Simulation summary

Calculations on Ba2SiSe4 (space group P2_1/m, #11) with r2SCAN meta-GGA yield a bulk modulus of 28 GPa.

Calculations on the (10-11) surface of Ca4MnF10 (space group R-3m, #166) (outermost layer F, subsurface F, Ca, F, Ca, F, F and Mn) with r2SCAN+U yield a surface energy of 0.74 J/m².

Calculations on a Ga dopant on a Si site in moganite (SiO2) with the study of a defect (r2SCAN, along one configuration coordinate) yield a width of the defect's emission band at half its height, at 300 K of 0.84 eV and a defect's Huang-Rhys factor of 17.2.

Calculations on the lithium–lead anti-site defect pair in LiPbP3O9 (space group P-1, #2) (charge: 0) with r2SCAN meta-GGA (remark: ends as another defect, in which an exchanged atom lies far from the site that it was given) yield an energy to exchange two nearby atoms of 1.30 eV.

Calculations on MnGaAlTe4 (space group Pmn21) with r2SCAN+rVV10 yield a formation energy of -0.46 eV per atom.

Calculations on La2SnSe5 (space group Pbam, #55) with r2SCAN+rVV10 yield a magnetic moment of 0.00 μB per atom.

With r2SCAN+rVV10, we obtain for a film of FePt (001) on Co2FeAl (100) a work of separation of 6.71 J/m², a shortest distance across of 2.41 Å and a contact potential of 0.05 eV.

Calculations on a Co dopant on a Sr site in BaSr2As2 (space group P-3m1, #164) with r2SCAN+rVV10 with HSE06 band edges yield an emission width at 300 K (hole capture at charge -1) of 0.30 eV.

Calculations on YSc2Ga4 (space group Immm, #71) with r2SCAN meta-GGA (remark: metallic, and in good metals electrons carry most of the heat) yield a bulk over shear modulus of 1.46, a longitudinal sound speed of 5.43 km/s, a transverse sound speed of 3.25 km/s, a mean sound speed of 3.59 km/s, a Debye temperature of 392 K and a minimum lattice thermal conductivity of 0.89 W/(m K).

Calculations on Ca2CuRhN2 (space group Pmmm, #47) with r2SCAN meta-GGA yield a quadrupole coupling size (Cu) of 51.3 MHz, a highest NQR line (Cu) of 26.5 MHz, a field gradient Vzz (Rh) of -17.4 ×10²¹ V/m² and a field gradient's asymmetry (Rh) of 0.01.

Calculations on Na2CaCrRe2B6P12 (space group Cm, #8) with HSE06 hybrid DFT yield a density of 4.64 g/cm³ and an energy above competing phases of 118 meV/atom.

With r2SCAN meta-GGA, we obtain for Mn2RuC6As6 (space group P-31m, #162) (remark: not the ground state) a formation energy of 1.15 eV per atom.